DFT results

* Co3Ir5 (space group #15), single platinum impurity atom: DFT (r2SCAN) platinum heat of solution -0.10 eV, Pt dissolution enthalpy under solute-saturated conditions 0.37 eV, Pt-induced volume change per dopant atom 1.1 Å³